First-principles data

Crystal	Space group	Functional	Volume of the conventional unit cell [Å³]	Number of atoms in the cell	Volume per atom [Å³]
WMo2	#69	EAM (force field)	189.1	12	15.76